{"formula": "InGa2AlO6", "sg": "R3", "xc": "MACE-MPA-0 (machine-learned potential)", "unit-cell volume (hexagonal axes) [Å³]": 312.1, "number of atoms in the cell": 30}
{"formula": "Na₂CeO₃", "sg": "C2/m", "xc": "r2SCAN meta-GGA", "unit-cell volume (Z = 4) [Å³]": 341.5}
{"formula": "ordered Sn₀.₅Ge₀.₅Sb₂Se₄", "sg": "Cm", "xc": "PBE+D3(BJ)", "unit-cell volume [Å³]": 728.8, "number of atoms in the cell": 28}
{"formula": "Mo4SSe4Te3", "sg": "P3m1", "xc": "PBE+D3(BJ)", "unit-cell volume [Å³]": 251.6, "number of formula units Z": 1, "volume per atom [Å³]": 20.97}
{"formula": "DyPo", "sg": "R-3m", "xc": "DFT (PBEsol)", "unit-cell volume (hexagonal axes, Z = 3) [Å³]": 192.0, "volume per atom [Å³]": 32.00}
{"formula": "Au₃PO₆", "sg": "Cmmm", "xc": "r2SCAN meta-GGA", "unit-cell volume [Å³]": 259.1, "number of atoms in the cell": 20}
{"formula": "NaGaGeSe₄", "sg": "I4̄", "xc": "PET-OMAD-S (machine-learned potential)", "unit-cell volume [Å³]": 384.4, "number of atoms in the cell": 14}
{"formula": "LaTlSSe", "sg": "R3m", "xc": "PET-OMat-S (machine-learned potential)", "unit-cell volume (hexagonal axes, 12 atoms) [Å³]": 375.0}
{"formula": "SrMg₂Bi₂", "sg": "P3̄m1", "xc": "r2SCAN meta-GGA", "unit-cell volume (5 atoms) [Å³]": 160.5}
{"formula": "antiperovskite Sr₃SnO", "sg": "Pm3̄m", "xc": "MACE-MPA-0 (machine-learned potential)", "unit-cell volume [Å³]": 137.4, "number of atoms in the cell": 5, "volume per atom [Å³]": 27.49}
{"formula": "As₁₆S₁₇", "sg": "P2", "xc": "HSE06 hybrid DFT", "unit-cell volume [Å³]": 1112, "number of formula units Z": 1}
{"formula": "CoBe₄", "sg": "I4/m", "xc": "r2SCAN meta-GGA", "unit-cell volume [Å³]": 81.30, "number of formula units Z": 2}